Crystal & Space group & Theory & Cell volume V (Z = 2) [Å³] \\
\hline
In$_{3}$Sc$_{2}$CsTe$_{8}$ & C2/m, No. 12 & r2SCAN+rVV10 & 939.7 \\